* RuCu in No. 187: DFT (PBEsol) phonon contribution to the c-axis resistivity at 300 K 17.93 μΩ-cm, electron-phonon coupling strength λ 0.652